Formula & Symmetry & Case & Method & Remark & Result \\
\hline
ScLiGe & P63mc & - & SevenNet-l3i5 (machine-learned potential) & doubtful & frequency of the lowest Γ-point optical mode (negative values denote imaginary frequencies) 67.66 1/cm \\
NiAl2 & P-3m1 & - & LDA & - & frequency of the lowest Γ-point optical mode (negative values denote imaginary frequencies) 178.0 1/cm \\
CuWAl6 & P4/mmm & - & EAM (force field) & - & frequency of the lowest Γ-point optical mode (negative values denote imaginary frequencies) 87.00 1/cm \\
AuCu3-type YIn3 & Pm-3m & - & SevenNet-l3i5 (machine-learned potential) & - & frequency of the lowest Γ-point optical mode (negative values denote imaginary frequencies) 59.61 1/cm \\
CaPb2P2 & P-3m1 & - & PET-MAD-S 1.6 (machine-learned potential) & - & frequency of the lowest Γ-point optical mode (negative values denote imaginary frequencies) 41.59 1/cm \\
ScInN2 & R3m & - & PBEsol & - & frequency of the lowest Γ-point optical mode (negative values denote imaginary frequencies) 106.3 1/cm; average ε_∞ 7.104; orientation-averaged phonon thermal conductivity at 300 K 62.56 W m⁻¹ K⁻¹; basal-plane (⊥ c) lattice thermal conductivity at T = 300 K 74.42 W m⁻¹ K⁻¹; lattice contribution to the c-axis thermal conductivity at 300 K 38.82 W m⁻¹ K⁻¹; orientation-averaged phonon thermal conductivity at 300 K for isotopically pure material 62.86 W m⁻¹ K⁻¹ \\
Ni3PdIn2 & P-6m2 & - & MACE-MPA-0 (machine-learned potential) & - & frequency of the lowest Γ-point optical mode (negative values denote imaginary frequencies) 11.22 1/cm \\
CaF2-type platinum dialuminide & - & - & AM05 & - & frequency of the lowest Γ-point optical mode (negative values denote imaginary frequencies) 242.1 1/cm \\
Nb4Ru2CN & P-3m1 & - & PET-MAD-S 1.6 (machine-learned potential) & - & frequency of the lowest Γ-point optical mode (negative values denote imaginary frequencies) 35.35 1/cm \\
Hf2ZrC2N & P-3m1 & - & r2SCAN & - & frequency of the lowest Γ-point optical mode (negative values denote imaginary frequencies) 98.63 1/cm \\
elpasolite Cs2LiLaCl6 & Fm-3m & at 3 GPa & PBEsol+D3(BJ) & - & frequency of the lowest Γ-point optical mode (negative values denote imaginary frequencies) 26.07 1/cm \\
SbAuPdSn & P3m1 & - & PBEsol & - & frequency of the lowest Γ-point optical mode (negative values denote imaginary frequencies) 66.23 1/cm; phonon-limited basal-plane resistivity at 300 K 12.82 micro-ohm cm; phonon-induced electrical resistivity in the c direction at 300 K 20.52 micro-ohm cm; total EPC strength λ 0.502; electron mean free path λ (300 K) 8.375 nm \\